Q: What does HSE06 give for S substituting for N in P4N3Cl11 (R3) (1 in 6)?
A: The lattice constant c is 16.53 Å, the ⟨d⟩ from the doped site to its 2 NNs is 2.241 Å and the per-atom volume change ΔV/V0 is 8.567 %.

Q: What does HSE06 give for rhombohedral Cs3Au3P2 (cesium gold phosphide) (No. 166) ([11-20] axis strained uniaxially by +1.5%)?
A: The lattice constant c is 20.28 Å, the volumetric mass density is 6.494 g/cm3, the avg. NN distance rNN is 2.861 Å, the shortest center-to-vertex distance in the Au coordination polyhedron is 2.386 Å, the longest Au–neighbour distance in the first coordination sphere is 2.387 Å and the ⟨ε⊥⟩ is -0.437 %.

Q: What does r2SCAN give for rhombohedral barium hexafluoroiridate(IV) (No. 166) ([11-20] axis strained uniaxially by +3%)?
A: The lattice constant c is 7.224 Å, the volumetric mass density is 6.188 g/cm3, the avg. NN distance rNN is 2.052 Å, the shortest center-to-vertex distance in the Ir coordination polyhedron is 1.953 Å, the longest Ir–neighbour distance in the first coordination sphere is 1.958 Å and the ⟨ε⊥⟩ is -0.793 %.

Task: estimate the PBEsol result for tetragonal lithium oxide (No. 136) ([100] axis strained uniaxially by +0.75%).
Answer: lattice constant c 3.060 Å, volumetric mass density 1.765 g/cm3, avg. NN distance rNN 1.890 Å, shortest center-to-vertex distance in the O coordination polyhedron 1.890 Å, longest O–neighbour distance in the first coordination sphere 1.909 Å and ⟨ε⊥⟩ -0.357 %
When unstrained Li2O (fluorite, Fm-3m) is measured, the density is 2.01 g/cm³ (X-ray).

Q: What does HSE06+D3 give for VPO5 (P4/nmm) (remark: doubtful: two programs disagree under rVV10)?
A: The lattice constant c is 4.348 Å.

Task: estimate the r2SCAN result for L11 PtCu (under biaxial strain of +0.8% in the (10-10) plane).
Answer: lattice constant c 12.91 Å, volumetric mass density 15.59 g/cm3, avg. NN distance rNN 2.663 Å, shortest center-to-vertex distance in the Pt coordination polyhedron 2.663 Å, longest Pt–neighbour distance in the first coordination sphere 2.739 Å and relative change in the (10-10) interplanar spacing -0.675 %
Measurements on unstrained PtCu (L1_1 (rhombohedral, ordered), R-3m) find a = 2.7, c = 12.9 Å. Measurements on unstrained PtCu (hongshiite, R-3m) find a density of 15.75 g/cm³.

Q: What does r2SCAN give for Ag2AuSn2 (P3m1) (at 3 GPa) (remark: doubtful: the cells may differ in a second way, such as a distortion that only some of them made, so their differences needn't come from the stated change)?
A: The lattice constant c is 5.905 Å, the avg. NN distance rNN is 2.779 Å and the average nearest-neighbor distance at the 11-coordinate Ag site is 3.012 Å.

Q: What does PBEsol give for tetragonal Sc6Ru4FeCo intermetallic (No. 123) ([100] axis strained uniaxially by +2%)?
A: The lattice constant c is 18.74 Å, the volumetric mass density is 6.949 g/cm3, the avg. NN distance rNN is 2.721 Å, the shortest center-to-vertex distance in the Ru coordination polyhedron is 2.707 Å, the longest Ru–neighbour distance in the first coordination sphere is 3.214 Å and the ⟨ε⊥⟩ is -0.542 %.